We ran r²SCAN on rhombohedral Sc₄Zn₂InGa (R-3m, #166) and found that its mean interband ε2 from 800 to 2500 nm is 21.
When orthorhombic ScHf₂N₂ (Immm, #71) is calculated with r²SCAN, the mean interband ε2 from 800 to 2500 nm is 20.
When CuNb2Te4 (C2/m) is calculated with r²SCAN, the mean interband ε2 from 800 to 2500 nm is 16.
When hexagonal CrCoGe (P6₃/mmc, #194) is calculated with r²SCAN, the mean interband ε2 from 800 to 2500 nm is 30.
When cubic SrAu₄Sb (F-43m, #216) is calculated with r²SCAN, the mean interband ε2 from 800 to 2500 nm is 22.
When tetragonal Mg₂MoIr₅B₂ (P4/mbm, #127) is calculated with r²SCAN, the mean interband ε2 from 800 to 2500 nm is 27.
When orthorhombic Fe₃Pd₂Pt (Cmmm, #65) is calculated with r²SCAN, the mean interband ε2 from 800 to 2500 nm is 18.
When orthorhombic ScZr₂Ni₄Ge₂Si₂ (Immm, #71) is calculated with r²SCAN, the mean interband ε2 from 800 to 2500 nm is 24.
We ran r²SCAN on tetragonal LaMgRhGe₂ (I-4m2, #119) and found that its mean interband ε2 from 800 to 2500 nm is 29.
We ran r²SCAN+rVV10 on monoclinic RhIrTe₄ (P2/m, #10) and found that its mean interband ε2 from 800 to 2500 nm is 22.
We ran r²SCAN on TiCuGa2 (P4/mmm) and found that its mean interband ε2 from 800 to 2500 nm is 20.
When tetragonal Ti₂CrIn (P4/mmm, #123) is calculated with r²SCAN, the mean interband ε2 from 800 to 2500 nm is 25.
We ran r²SCAN on monoclinic Ca₂AlSn (P2₁/m, #11) and found that its mean interband ε2 from 800 to 2500 nm is 9.7.
When tetragonal PdPt₄Cu₄ (I4/mmm, #139) is calculated with r²SCAN, the mean interband ε2 from 800 to 2500 nm is 53.
When CeW2Si2C (P4/mmm) is calculated with r²SCAN, the mean interband ε2 from 800 to 2500 nm is 39.
When hexagonal LaRh₃In₂ (P6/mmm, #191) is calculated with r²SCAN, the mean interband ε2 from 800 to 2500 nm is 18.
When rock-salt neodymium monosulfide is calculated with r²SCAN, the mean interband ε2 from 800 to 2500 nm is 1.3.
When tetragonal Ta₅AlGe₂ (I4/mcm, #140) is calculated with r²SCAN, the mean interband ε2 from 800 to 2500 nm is 42.
When tetragonal FeNi₄Cu₃ (I4/mmm, #139) is calculated with r²SCAN, the mean interband ε2 from 800 to 2500 nm is 45.
We ran r²SCAN+rVV10 on orthorhombic Y₂GaBi (Cmcm, #63) and found that its mean interband ε2 from 800 to 2500 nm is 16.
We ran r²SCAN on monoclinic Ba₄Ge₅Si₂ (P2/m, #10) and found that its mean interband ε2 from 800 to 2500 nm is 27.
When orthorhombic Hg₂SnI₂ (Cmmm, #65) is calculated with r²SCAN+rVV10, the mean interband ε2 from 800 to 2500 nm is 8.8.
When LaZnAl3 (I4mm) is calculated with r²SCAN, the mean interband ε2 from 800 to 2500 nm is 42.
When tetragonal Y₃Ni₂B₂N₃ (I4/mmm, #139) is calculated with r²SCAN, the mean interband ε2 from 800 to 2500 nm is 11.
When hexagonal La₅Ge₃C (P6₃/mcm, #193) is calculated with r²SCAN, the mean interband ε2 from 800 to 2500 nm is 21.
When tetragonal LaFeBN (P4/nmm, #129) is calculated with r²SCAN, the mean interband ε2 from 800 to 2500 nm is 24.
We ran r²SCAN on rhombohedral Mo₂AlC (R3m, #160) and found that its mean interband ε2 from 800 to 2500 nm is 22.
We ran r²SCAN on orthorhombic ScPd₃Au₂ (Cmmm, #65) and found that its mean interband ε2 from 800 to 2500 nm is 22.
When tetragonal Ba₂Ag₄Sb₃As (P-4m2, #115) is calculated with r²SCAN+rVV10, the mean interband ε2 from 800 to 2500 nm is 17.
We ran r²SCAN on orthorhombic Nb₂Rh₃Pd₃ (Pmmm, #47) and found that its mean interband ε2 from 800 to 2500 nm is 37.
We ran r²SCAN on tetragonal Ti₂AlSn (P4/mmm, #123) and found that its mean interband ε2 from 800 to 2500 nm is 35.
We ran r²SCAN on tetragonal Pd₁₂AgBi₃ (P4/mmm, #123) and found that its mean interband ε2 from 800 to 2500 nm is 54.